Calculated properties

Q: What does DFT (r2SCAN) give for BiTaO4 (space group Pnc2)?
A: The index of refraction for a-polarized light is 2.464, the refractive index n_b (E ∥ b) is 2.350 and the refractive index n_c (E ∥ c) is 2.202.

Q: What does r2SCAN and r2SCAN+rVV10 give for SrAu2GeSe2S2 (space group C2)?
A: The refractive index n_b (E ∥ b) is 2.417, the refractive index for light polarized at θ = 60° from z and φ = 0° from x is 2.590 and the refractive index for light polarized at θ = 30° from z and φ = 180° from x is 2.780.

Task: estimate the DFT (r2SCAN) result for BaSe2S (space group P-421m).
Answer: ordinary refractive index 2.593 and refractive index n_c (E ∥ c) 2.410

Q: What does DFT (r2SCAN) give for thallium molybdate (Tl2MoO4) (space group C2)?
A: The refractive index n_b (E ∥ b) is 2.040, the refractive index for light polarized at θ = 16° from z and φ = 180° from x is 2.045 and the refractive index for light polarized at θ = 74° from z and φ = 0° from x is 2.103.